Sc2Te3 (I41md) was studied in DFT (PBEsol) (remark: doubtful), where its conduction-band effective mass equals 1.66 m_e.
Within r²SCAN shifted to the HSE06 gap, V2HfBaO8 (P-3m1) is found to have a refractive index at 589 nm (E ⊥ c) of 1.95 and a refractive index along the c axis at 589 nm of 2.01.
Within r²SCAN+rVV10 with HSE06 band edges, the RbTmO2(0001)/ZrOS(100) heterojunction (remark: 4f levels left out) is found to have a band offset VBM(film) − VBM(substrate) of 1.61 eV and a band offset CBM(film) − CBM(substrate) of 3.25 eV.
LaTa2O6 (C2/m) was studied in DFT (r2SCAN), where its stiffness matrix element C46 equals 25.3 GPa.
AuAgLaCa (F-43m) was studied in DFT (r2SCAN), where its reflectance dip wavelength equals 500 nm and its reflectivity at the dip equals 35 %.
Within hybrid DFT (HSE06), AgRh2Ca2 (Immm) is found to have a lowest q = 0 optical phonon frequency ν_opt (minus sign if imaginary) of 72.26 1/cm.
Within r²SCAN+U+rVV10, the (10-2) surface of C4H6Mn2O6 (P21/c) (H-terminated, with O beneath) is found to have a displacement of surface hydrogen atoms away from the middle of the slab of 0.09 Å.
RuRhSr2O8 (P1) was studied in DFT (r2SCAN), where its stiffness matrix element C44 equals 44.9 GPa, its stiffness matrix element C55 equals 33.1 GPa, its stiffness matrix element C66 equals 31.8 GPa, its stiffness matrix element C14 equals 5.3 GPa, its stiffness matrix element C15 equals 0.6 GPa and its stiffness matrix element C16 equals 10.9 GPa.
Within DFT (r2SCAN), CuRh4Ni4 (I4/mmm) is found to have a stiffness matrix element C11 of 367 GPa, a stiffness matrix element C12 of 118 GPa, a stiffness matrix element C13 of 177 GPa, a stiffness matrix element C33 of 277 GPa, a stiffness matrix element C44 of 141 GPa and a stiffness matrix element C66 of 63.8 GPa.
Within r²SCAN+rVV10, Sr3Ir (Cmcm) is found to have a calculated bandgap energy of 0.00 eV.
Within r²SCAN+rVV10, C19H11N3 (P-1) is found to have a me* at 24° from [1−1−1] of 12 m_e and an electron effective mass in a direction tilted 19 degrees from the c axis of 36 m_e.
MnCuLa2S5 (Cmc21) was studied in DFT (r2SCAN), where its density of states at the Fermi energy equals 0.35 per eV per atom.